First-principles data

CeNI (space group P4/nmm); r²SCAN+rVV10; unit cell volume (Z = 2): 146.8 Å³; volume per atom: 24.46 Å³
HgSO₄ (space group Pmn2₁); DFT-PBE; unit cell volume (12 atoms): 167.8 Å³
LaRh₂Ga₃ (space group P6/mmm); DFT-r2SCAN; unit cell volume: 107.3 Å³; number of atoms in the cell: 6
Al₄P₂AsSb (space group P3m1); GFN1-xTB (tight binding); unit cell volume: 178.0 Å³; number of formula units Z: 1; volume per atom: 22.25 Å³
Sr₄CuPd₃ (space group Pm); DFT-PBEsol; unit cell volume: 254.0 Å³; number of formula units Z: 1
Nb6TeSe (space group Pm-3); PET-OMAD-S (machine-learned potential); unit cell volume: 138.6 Å³; number of atoms in the cell: 8; volume per atom: 17.32 Å³
MnFe₂CoB₄ (space group Pm); DFT-PBE; unit cell volume: 64.00 Å³; number of atoms in the cell: 8; volume per atom: 8.000 Å³
NbPt₇ (space group Fm3̄m); AM05; unit cell volume (Z = 4): 486.5 Å³